* AlGeP (#156): r2SCAN meta-GGA mean onsite force constant of the aluminum atoms 168 N/m, mean onsite force constant of the germanium atoms 200 N/m, mean onsite force constant of the phosphorus atoms 190 N/m
* HgAsP (R3m): r2SCAN + spin-orbit coupling (remark: The undoped crystal's own electrons and holes change the coefficient by 10 μV/K or more up to 10¹⁸ per cm³ at 600 K and up to 10¹⁹ at 900 K, and the second set's often at heavier doping and lower temperature too. Those values, of which some even have their sign reversed, hang on the gap, and on giving electrons and holes the same relaxation time. r2SCAN usually makes a gap too narrow. HSE06 gives these bands a gap of 0.70 eV) intrinsic Saa(300 K) -958 uV/K, intrinsic Saa(600 K) -557 uV/K, intrinsic Saa(900 K) -423 uV/K, intrinsic Seebeck coefficient along the c axis at 300 K 511 uV/K, intrinsic Seebeck coefficient along the c axis at 600 K 274 uV/K, intrinsic Seebeck coefficient along the c axis at 900 K 198 uV/K
* Cu5LaSi3 (#62): r2SCAN meta-GGA formation energy -0.32 eV/atom
* Bi2TeO5 (Aem2): HSE06+D3(BJ) formation energy -1.17 eV/atom